Computed values

Formula & Symmetry & Functional & Remark & Result \\
\hline
C4N3Na4P & Fmm2 & r2SCAN & - & volumetric mass density 1.654 g/cm^3; average distance from each atom to its closest neighbor 1.691 Å; a-axis length 7.684 Å; b-axis length 10.99 Å; unit-cell edge length c 10.12 Å; average nearest-neighbor distance for nitrogen atoms 1.175 Å \\
amorphous Fe57Ni27Ta16 & - & r2SCAN & a learned potential made the glass; some cells are partly ordered & specific mass 10.1 g/cm^3 \\
Cs2Mg2O12RhSb3 & P-4 & PBEsol & - & volumetric mass density 5.02 g/cm^3; energy above the convex hull of competing phases -10 meV atom⁻¹ \\
Ta0.73Hf0.19La0.08O2.325 glass & - & r²SCAN+rVV10 & a learned potential made the glass & specific mass 7.72 g/cm^3 \\
NbNi & R-3m & r2SCAN & - & volumetric mass density 8.98 g/cm^3; energy above the convex hull of competing phases 15 meV atom⁻¹; cohesive energy 5.75 eV atom⁻¹; Fermi-level density of states 0.81 per eV per atom \\